Calculated properties

Within revPBE+D3, Pb4V2O4(Se2O5)(SeO3)4 [#43] (remark: D3 may have made this false) is found to have a conventional cell volume of 4161 Å³, a number of formula units Z of 8 and a volume per atom of 15.76 Å³.